AuCo₂NiSn₄ (P2/m) by r2SCAN (remark: doubtful: it includes the strain energy of another functional's geometry) => energy of mixing from AuNi3Sn4 and AuCo3Sn4 in the P2/m structure -3.620 meV/atom